Formula, Symmetry, Functional, Result
K2NpPuTe4, P2/m, r2SCAN+rVV10 shifted to the HSE06 gap, RI (long-wavelength limit) 2.52; high-frequency dielectric constant 6.37; real refractive index (589 nm) 2.53; Δn (long-wavelength limit) 0.325; optical anisotropy Δn (589 nm) 1.146; direct absorption edge (α = 1 μm⁻¹) 1.74 eV
In2SbTe, No. 123, r2SCAN+rVV10, R(450 nm) 62 %; R(550 nm) 63 %; R(633 nm) 57 %; R(650 nm) 56 %